Computed values

1. Ba$_{2}$GeO$_{4}$ [P2$_{1}$/c, No. 14], T/K = 300: DFT (r2SCAN) frequency at which the normalised accumulated lattice thermal conductivity for 100 nm crystallites reaches 50% 44 cm^-1, frequency at which the normalised accumulated lattice thermal conductivity for 100 nm crystallites reaches 90% 352 cm^-1